First-principles data

Q: What does r2SCAN meta-GGA give for MgRhGa2 in P21/c?
A: The energy above the ground-state hull is 0.0 meV per atom, the E_coh per atom is 3.78 eV/atom, the DOS at the Fermi level is 0.23 per eV per atom, the bare Sommerfeld coefficient is 2.12 mJ/(mol K²) and the D_calc is 6.81 g/cm³.

Q: What does r2SCAN+rVV10 give for BaAlAs2 in Immm?
A: The energy above the ground-state hull is 98 meV per atom, the E_coh per atom is 3.94 eV/atom, the DOS at the Fermi level is 0.25 per eV per atom, the bare Sommerfeld coefficient is 2.36 mJ/(mol K²) and the D_calc is 4.90 g/cm³.

Task: estimate the r2SCAN meta-GGA result for La2RuCu3Ga4 in P-4m2.
Answer: energy above the ground-state hull 27 meV per atom, E_coh per atom 4.20 eV/atom, DOS at the Fermi level 0.51 per eV per atom, bare Sommerfeld coefficient 12.0 mJ/(mol K²) and D_calc 7.68 g/cm³

Task: estimate the r2SCAN meta-GGA result for CoRh4Ga5 in P4/mmm.
Answer: energy above the ground-state hull 0.0 meV per atom, E_coh per atom 4.69 eV/atom, DOS at the Fermi level 0.27 per eV per atom, bare Sommerfeld coefficient 6.3 mJ/(mol K²) and D_calc 10.3 g/cm³